Simulation summary

Sn4Ge6S2Te7Se [#6] was studied in DFT-PBEsol, where its cell volume equals 521.9 Å³ and its number of atoms in the cell equals 20.
TiWO5 [#26] was studied in DFT-PBEsol, where its volume of the conventional unit cell (Z = 2) equals 222.3 Å³.
Within DFT-r2SCAN, NaLa2InS5 [Cmc21] is found to have a volume of the conventional unit cell of 837.7 Å³ and a number of atoms in the cell of 36.
LiPtCu [#74] was studied in LAK, where its conventional cell volume equals 187.2 Å³, its number of atoms in the cell equals 12 and its volume per atom equals 15.60 Å³.
Within DFT (LDA), Ruddlesden-Popper Sr2HfO4 [#139] is found to have a unit cell volume (Z = 2) of 203.7 Å³.
Within SevenNet-0 (machine-learned potential), TiSnO4 [#5] is found to have a volume of the unit cell of 581.8 Å³, a number of atoms in the cell of 24 and a volume per atom of 24.24 Å³.
Within DFT-HSE06, Mg2HfGa [#123] is found to have a conventional cell volume of 76.86 Å³, a number of formula units Z of 1 and a volume per atom of 19.21 Å³.
Within r²SCAN+rVV10, CdSnAs [P-3m1] is found to have a volume of the unit cell (Z = 2) of 173.8 Å³.